formula  symmetry  method  result
Si5C  P3m1  MEAM (force field)  unit cell volume (6 atoms) 101.2 Å³; volume per atom 16.87 Å³
GaBO$_2$S  Ima2, #46  MACE-MPA-0 (machine-learned potential)  unit cell volume (20 atoms) 282.1 Å³
Hg$_5$GaP$_2$O  P$\bar{1}$, #2  r2SCAN+rVV10  unit cell volume 1668 Å³; number of atoms in the cell 72; volume per atom 23.17 Å³
rock-salt KCl  Fm-3m  r2SCAN+D3(BJ)  unit cell volume 239.3 Å³; number of atoms in the cell 8
SnTaSe2  P-6m2  DFT-r2SCAN  unit cell volume (4 atoms) 94.72 Å³
V$_2$CrCo$_6$Al$_3$  Immm, #71  r2SCAN+rVV10  unit cell volume 276.8 Å³; number of formula units Z 2
BaPtGe  P2$_1$3, #198  DFT-PBE  unit cell volume (12 atoms) 326.3 Å³
Cu$_3$TaTe$_3$Se  R3m, #160  PET-OMat-S+D3(BJ) (machine-learned potential)  unit cell volume (hexagonal axes) 571.1 Å³; number of formula units Z 3